Simulation summary

formula & symmetry & functional & result \\
\hline
P2 S1 Sb1 Sc4 & Cmmm & vdW-DF3-opt2 & unit cell volume 314.1 Å³; number of formula units Z 2 \\
F10 Pb1 Ti2 & P-1 & r2SCAN meta-GGA & unit cell volume (Z = 1) 176.7 Å³ \\
Ca2BiSbO6 & R3 & DFT (PBEsol) & unit cell volume (hexagonal axes, 30 atoms) 423.6 Å³; volume per atom 14.12 Å³ \\
In4AsPSb2 & Cm & HSE06 hybrid DFT & unit cell volume 493.2 Å³; number of formula units Z 2 \\
Bi1 O4 Sc1 & P2/c & MACE-MPA-0+D3(BJ) (machine-learned potential) & unit cell volume 156.1 Å³; number of formula units Z 2; volume per atom 13.01 Å³ \\
Ga3 Zr5 & P6$_3$/mcm & r2SCAN meta-GGA & unit cell volume (Z = 2) 327.0 Å³ \\
Mo1 O4 Pt1 & I4$_1$md & r2SCAN meta-GGA & unit cell volume (Z = 4) 269.1 Å³; volume per atom 11.21 Å³ \\
hexagonal lithium antimonide & P6$_3$/mmc & MS2 & unit cell volume (8 atoms) 155.3 Å³ \\